* Ti₅Mo₄ (P3̄m1, no. 164): PBEsol unit-cell volume 140.4 Å³, number of formula units Z 1
* FePdF₅ (P1̄, no. 2): r²SCAN+U unit-cell volume 179.3 Å³, number of atoms in the cell 14